First-principles data

| Formula | Space group | System | lab value | Theory | Remark | Result |
|---|---|---|---|---|---|---|
| film of SnO(001) (P4/nmm) on NaBr(100) (Fm-3m) | - | - | - | r2SCAN+rVV10 with HSE06 band edges | - | valence-band offset (film minus the substrate) 2.45 eV; conduction-band offset (film minus the substrate) -2.65 eV |
| zirconium ruthenium aluminum silicide (Zr3RuAl3Si2) | No. 189 | - | - | r2SCAN meta-GGA | - | 450 nm reflectance 53 %; 550 nm reflectance 48 %; 633 nm reflectance 51 %; 650 nm reflectance 52 % |
| WTi5 intermetallic | No. 155 | - | - | PBEsol+SOC | - | density of states N(E) averaged over approximately EF ± 0.2 eV 1.348 states/eV per atom |
| iron protactinium molybdenum oxide (FePaMoO6) | No. 163 | - | - | r2SCAN+U shifted to the HSE06 gap | - | real part of the refractive index at 589 nm with the electric field perpendicular to c 2.51; refractive index nc at 589 nm 2.64 |
| ZnSc2O3(TeO3) | P21/c | no spin | - | r2SCAN+rVV10 | - | crystallographic density Dx 5.09 g/cc; crystal binding energy relative to isolated atoms 5.56 eV/atom |
| baddeleyite-type TiO2 | No. 14 | - | - | r2SCAN meta-GGA | - | splitting of the top two valence bands 0.01 eV |
| Hf2IrAl3 intermetallic | No. 194 | - | - | r2SCAN meta-GGA | - | 5d orbital population per Hf atom (occupied states) 3.1; band center ε_5d − EF of occupied Hf states -2.14 eV; 5d orbital population per Ir atom (occupied states) 8.0; band center ε_5d − EF of occupied Ir states -3.39 eV; 3p orbital population per Al atom (occupied states) 2.3; band center ε_3p − EF of occupied Al states -3.79 eV |
| Sc2PtGa3 intermetallic | No. 156 | - | - | r2SCAN meta-GGA | - | ε″ (interband, 0.5 eV) 31; ε″ (interband, 0.75 eV) 25; ε″ (interband, 1 eV) 19; ε″ (interband, 1.25 eV) 23; ε″ (interband, 1.5 eV) 22; ε″ (interband, 2 eV) 23 |
| rubidium magnesium tin telluride (RbMgSnTe3) | No. 11 | - | - | r2SCAN+rVV10 | - | 4p orbital population per Rb atom (occupied states) 6.0; band center ε_4p − EF of occupied Rb states -11.67 eV; 5s orbital population per Sn atom (occupied states) 1.7; band center ε_5s − EF of occupied Sn states -6.54 eV; 5p orbital population per Sn atom (occupied states) 2.1; 5s orbital population per Te atom (occupied states) 1.8 |
| TaIrZn | Cmcm | - | - | r2SCAN meta-GGA | - | 400–700 nm absorption cross section per volume of a sphere in water in the small-particle limit 11 μm²/μm³; 700–1350 nm absorption cross section per volume of a sphere in water in the small-particle limit 5.2 μm²/μm³ |
| CsKCl2 | R-3m | - | - | HSE06 hybrid DFT | - | computed lowest direct bandgap 6.33 eV; computed SOC-corrected band gap 6.29 eV |
| barium tantalum vanadium oxide (BaTa2V2O11) | No. 166 | point defect Va_Ba | - | r2SCAN with HSE06 band edges | By its imaginary polar vibration the perfect crystal would distort at 0 K, and these numbers are for the undistorted form | number of unpaired spins in charge state +1 1; number of unpaired spins in charge state 0 0.00; number of unpaired spins in charge state -2 0.00 |
| sodium manganese titanium sulfide (Na2MnTiS4) | No. 10 | - | - | r2SCAN meta-GGA | - | rms vibrational amplitude of Ti in the a direction at 298 K 0.102 Å; root-mean-square displacement of titanium atoms along b at 298 K 0.093 Å; Ti c-axis RMS displacement at 298 K 0.112 Å; rms vibrational amplitude of S in the a direction at 298 K 0.091 Å; root-mean-square displacement of sulfur atoms along b at 298 K 0.090 Å; S c-axis RMS displacement at 298 K 0.092 Å |
| Ca3Cu2Zn2As4 | P-3m1 | V on Zn's site, in the growth that favours it most | - | r2SCAN with HSE06 band edges | - | energy of defect formation with the Fermi level at the gap centre 0.61 eV |
| MnRhSn4 intermetallic | No. 97 | - | - | r2SCAN meta-GGA | - | magnitude of the Mn spin magnetic moment with spin-orbit coupling 3.53 μ_B; magnitude of the Rh spin magnetic moment with spin-orbit coupling 0.30 μ_B |
| silver cadmium indium selenide (AgCd2InSe4) | No. 121 | point defect Li_Cd | - | HSE06 hybrid DFT | - | (1-/0) charge transition level above the VBM 0.07 eV; (1-/0) charge transition level below the CBM 1.13 eV |
| YAgSi | P-62m | (0001) surface, ending in Y3Si over Ag3Si2 | - | r2SCAN meta-GGA | - | WF 3.68 eV |
| hexagonal WC | P-6m2 | dilute Te solute | - | r2SCAN meta-GGA | it replaces W; with a chemical potential of -0.35 eV for the replaced atom | solution energy relative to the elemental solute 7.02 eV |
| nickel scandium nitride (NiSc2N2) | No. 139 | - | - | r2SCAN meta-GGA | - | L* value 60; CIELAB a* (+ red, − green) -4; b* 5; C* (CIELAB color) 7 |
| zirconium tungsten oxide (ZrW2O8) | No. 163 | - | ZrW2O8 (P213): band gap = 4.0 eV (powder) | r2SCAN meta-GGA | - | computed E_gap 3.86 eV |
| ordered Rb0.5Li0.5BBr4 | No. 148 | - | - | r2SCAN+rVV10 | - | CBM effective mass 1.40 m₀ |
| MgIn4Sn intermetallic | No. 15 | - | - | r2SCAN meta-GGA | - | 5p orbital population per Sn atom (occupied states) 2.8; band center ε_5p − EF of occupied Sn states -2.98 eV |
| Nb4Mn6BeZn intermetallic | No. 164 | - | - | r2SCAN meta-GGA | - | rigidity modulus 88 GPa; Young's modulus 206 GPa |
| ordered In0.5Ga0.5As0.5Sb0.5 | No. 160 | - | - | r2SCAN meta-GGA | - | minimum optical phonon frequency ω_min at the Γ point (imaginary modes negative) 42.16 cm⁻¹ |
| calcium vanadium oxide (Ca2V2O7) | No. 12 | point defect H_i | - | r2SCAN with HSE06 band edges | - | zero-phonon energy for hole capture at a centre of charge 0 3.34 eV; E_rel (h⁺ capture at q = 0) 0.91 eV; emission maximum assuming radiative hole capture by a center of charge 0 2.43 eV; emission linewidth at 300 K for hole capture by the 0 charge state 0.71 eV |
| SrCuZn2Ga intermetallic | No. 44 | - | - | r2SCAN meta-GGA | - | unscreened Drude plasma energy 5.80 eV; minimum Drude plasma frequency over polarization directions 4.99 eV; energy of the lowest-lying plasmon 11.99 eV; Q_LSP (−ε′/ε″) at 633 nm 0.76; solar absorptance of an opaque sample 27 %; visible transmittance T_vis at a film thickness of 10 nm 26 % |
| scandium aluminum nitride (ScAl5N6) | No. 156 | point defect v_N^{0} (site 2 of 6), 48-atom cell, from the pure elements | - | GGA-PBEsol | - | defect formation enthalpy ΔHf 4.14 eV |
| Pb2O(SeO4) | No. 12 | holes in the valence band | - | r2SCAN + SOC | - | Seebeck coefficient at 600 K and a carrier concentration of 1e+18 cm⁻³ 735 μV K⁻¹; Seebeck coefficient at 600 K and a carrier concentration of 1e+19 cm⁻³ 537 μV K⁻¹; Seebeck coefficient at 600 K and a carrier concentration of 1e+20 cm⁻³ 341 μV K⁻¹; Seebeck coefficient at 600 K and a carrier concentration of 1e+21 cm⁻³ 162 μV K⁻¹ |
| strontium gold arsenide (SrAuAs) | No. 187 | - | - | PET-MAD-S 1.6 (machine-learned potential) | - | minimum optical phonon frequency ω_min at the Γ point (imaginary modes negative) 41.34 cm⁻¹ |
| ordered Sr0.5Ca2.5IrO6 | No. 1 | - | - | HLE16 | - | highest spin moment of any atom 1.552 μ_B |
| cesium rubidium telluride (CsRbTe) | No. 216 | - | - | GGA-PBEsol | - | minimum optical phonon frequency ω_min at the Γ point (imaginary modes negative) 61.72 cm⁻¹; average electronic part of the relative permittivity 3.589; n∞ (orientational average) 1.894; birefringence Δn (ne − no) 0.000 |
| CuGaSeS | No. 9 | temperature: 300 | - | r2SCAN meta-GGA | - | LTC in the direction of easiest heat flow at 300 K from the phonon Boltzmann equation at the r2SCAN level 8.26 W/m-K; average lattice thermal conductivity κL at 300 K without isotope scattering (Boltzmann transport equation, r2SCAN) 7.49 W/m-K; Γ_4ph/Γ_total of heat-carrying phonons at 300 K (r2SCAN, BTE) 11.4 %; phonon MFP at 50% of cumulative κL at 300 K from the Boltzmann transport equation with r2SCAN 153.0 nm; lattice thermal conductivity along the a axis at 300 K from the Boltzmann transport equation with r2SCAN 7.54 W/m-K; κL along b at 300 K (r2SCAN, phonon BTE) 6.49 W/m-K |